r²SCAN+rVV10 predicts that C20H36Sn2 [P-1] has a volume of the unit cell of 502.9 Å³, a number of atoms in the cell of 58 and a volume per atom of 8.670 Å³. r2SCAN predicts that Nb4W3Rh [Pmmm] has a volume of the conventional unit cell of 133.1 Å³ and a number of atoms in the cell of 8.